Calculations on tetragonal perovskite BaTiO3 with r²SCAN (remark: signs depend on the cell's orientation) yield a frequency-doubling coefficient d31 of 11.4 pm/V and a frequency-doubling coefficient d33 of 7.97 pm/V.
Calculations on Cl on the N site (ClN) in Al3NO3 glass (arithmetic mean over sites) with HSE (remark: this method failed its lab check in oxides; a learned potential made the glass; the carrier often lies away from the defect) yield a (2+/+) defect level above the top of the valence band of 3.64 eV, a (2+/+) defect level below the bottom of the conduction band of 0.93 eV, a (+/0) defect level above the top of the valence band of 3.29 eV and a (+/0) defect level below the bottom of the conduction band of 1.28 eV.
Calculations on rhombohedral CaB2HfO6 (space group R-3c) with GGA-PBEsol yield a formation energy per atom of -3.0 eV/atom.
With r²SCAN+rVV10 shifted to the HSE06 gap, we obtain for triclinic C15H10BF2N3O2 (space group P-1) a calculated energy difference ΔE (absorption onset minus band gap) of 0.00 eV, an energy at which direct absorption first reaches 10 per micrometre of 2.24 eV, an α at 589 nm (direct transitions only) of 0.00 per μm and a theoretical maximum power conversion efficiency of a 0.5 μm thick solar cell from direct absorption of 17.6 %.
With r²SCAN, we obtain for Ba2Zn4Ga3Si (space group P-4m2) a Ba 5p PDOS per atom integrated over occupied states of 6.0, an occupied Ba 5p band centre relative to EF of -13.24 eV, a Zn 3d PDOS per atom integrated over occupied states of 10, an occupied Zn 3d band centre relative to EF of -7.29 eV, a Ga 4s PDOS per atom integrated over occupied states of 1.6 and an occupied Ga 4s band centre relative to EF of -5.93 eV.
Calculations on Bi5CuS8 (space group C2) with r²SCAN yield a directionally averaged high-frequency permittivity of 13.28.
With r²SCAN+rVV10, we obtain for orthorhombic Rb2BeSe2 (space group Ibam) an electron effective mass along the a axis of 0.26 m0, an electron effective mass along b of 0.27 m0 and a conduction-band effective mass along c of 0.32 m0.
Calculations on monoclinic YScGeO5 (space group C2/c) with r²SCAN yield a principal EFG component Vzz at the Ge site of 3.08 ×10²¹ V/m², an EFG asymmetry (Ge) of 0.57, a size of the Ge NMR quadrupolar coupling CQ of 14.6 MHz and a highest Ge NQR frequency of 2.37 MHz.
With r²SCAN and r²SCAN+rVV10, we obtain for monoclinic La2YIn3Te6 (space group C2/m) an ion-clamped dielectric constant of 10.1, an ε0 − ε∞ of 13.8, a refractive index of 3.18, a refractive index anisotropy (Δn) of 0.169, a R (below Eg) of 0.272 and an αel of 76.3 Å³ per formula unit.
Calculations on rhombohedral MgPt4ZnGa2 (space group R-3m) with r²SCAN yield a formation energy per atom of -0.7 eV/atom.
With r²SCAN, we obtain for trigonal Zn2SnF6 (space group P-31m) an elastic constant C11 of 121 GPa, an elastic constant C12 of 73.3 GPa, an elastic constant C13 of 62.9 GPa, an elastic constant C33 of 79.2 GPa, an elastic constant C44 of 30.9 GPa and an elastic constant C15 of -10.8 GPa.
Calculations on the (010) surface of monoclinic SrZnSn2 (space group P21/m) (thickness t = 6.8 Å) with r²SCAN yield a mean distance to the closest neighbouring atom of 2.937 Å, a height difference between the highest and lowest nuclei in the film of 5.156 Å and a smallest interatomic separation of 2.683 Å.
With r²SCAN with HSE06 band edges, we obtain for Be on the B site (BeB) in orthorhombic SrB2O4 (space group Pbcn) a (+/0) defect level above the top of the valence band of 0.24 eV, a (+/0) defect level below the bottom of the conduction band of 6.59 eV, a (0/−) defect level above the top of the valence band of 1.76 eV and a (0/−) defect level below the bottom of the conduction band of 5.07 eV.
With r²SCAN+rVV10, we obtain for monoclinic C16H19BrN2O2 (space group P21) an electron density-of-states effective mass of 8.8 m0, an effective density of states in the conduction band at 300 K of 6.5e+20 cm^-3, an energy separation to the next conduction band of 0.00 eV, an effective mass (holes) of 12 m0, a hole DOS effective mass of 7.0 m0 and an effective DOS Nv (T = 300 K) of 4.6e+20 cm^-3.
With r²SCAN+rVV10, we obtain for tetragonal magnesium germanium phosphide (001) covered by tetragonal TiGa3(001) (remark: this method failed a lab check: work of separation) a W_sep of 2.08 J/m^2.
With DFT-LDA, we obtain for rhombohedral ZnGePAs (space group R3m) a mean density of states in a window of roughly ±0.2 eV centred on EF of 0.078 states/eV per atom.